Computed values

When LaCu3Au2 in P6/mmm is calculated with r2SCAN, the unscreened Drude plasma frequency ħω_p is 5.39 eV, the minimum unscreened plasma energy over polarizations is 4.59 eV, the lowest plasmon energy is 8.77 eV, the −ε1/ε2 at 633 nm is 0.49, the solar energy absorption of an opaque layer is 35 % and the T_vis of a 10 nm film is 40 %. When valence-band holes in BCo in No. 62 is calculated with r2SCAN with spin–orbit coupling (remark: The undoped crystal's own electrons and holes change the coefficient by 10 μV/K or more up to 10²¹ per cm³ at 300 K, up to 10²¹ at 600 K and up to 10²¹ at 900 K, and the second set's often at heavier doping and lower temperature too. Those values, of which some even have their sign reversed, hang on the overlap, and on giving electrons and holes the same relaxation time. r2SCAN can close a real gap. HSE06 gives these bands a gap of 0.11 eV), the Seebeck coefficient at 600 K and a carrier concentration of 1e+18 cm⁻³ is -9 uV/K, the Seebeck coefficient at 600 K and a carrier concentration of 1e+19 cm⁻³ is -8 uV/K, the Seebeck coefficient at 600 K and a carrier concentration of 1e+20 cm⁻³ is 2 uV/K and the Seebeck coefficient at 600 K and a carrier concentration of 1e+21 cm⁻³ is 80 uV/K. When CuNi9O10 in No. 2 is calculated with r2SCAN+U (remark: not an altermagnet), the maximum spin polarization of the current over all directions is 0.00 %, the largest altermagnetic band splitting is 0.00 eV and the average altermagnetic (AM) splitting of opposite-spin bands is 0.000 eV. When PbS4Tm2 in No. 62 is calculated with r2SCAN (remark: 4f levels left out), the energy above the convex hull is 0.0 meV per atom, the crystal density is 6.71 g/cc and the heat of formation with spin-orbit effects included is -1.880 eV/atom. When valence-band holes in Mg2SSe2Zn in No. 36 is calculated with HSE06 with spin–orbit coupling, the Seebeck coefficient at 300 K and a carrier concentration of 1e+18 cm⁻³ is 532 uV/K, the Seebeck coefficient at 300 K and a carrier concentration of 1e+19 cm⁻³ is 338 uV/K, the Seebeck coefficient at 300 K and a carrier concentration of 1e+20 cm⁻³ is 171 uV/K and the Seebeck coefficient at 300 K and a carrier concentration of 1e+21 cm⁻³ is 57 uV/K. We ran r2SCAN+rVV10 on tetragonal ZnGeP2(100) grown on cubic BaSe(100) and found that its work of separation is 0.566 J m⁻², its shortest nearest-neighbor distance across the interface is 2.41 Å and its interface dipole Δ is 1.13 eV. When the AgTi4Zn(110) surface in No. 123 (thickness t = 4.2 Å) is calculated with r2SCAN, the work function Φ is 4.1 eV. When MgO10V5 in No. 1 is calculated with r2SCAN+U, the elastic constant C11 is 220 GPa, the elastic constant C12 is 87.8 GPa, the elastic constant C13 is 90.2 GPa, the elastic constant C22 is 263 GPa, the elastic constant C23 is 144 GPa and the elastic constant C33 is 293 GPa.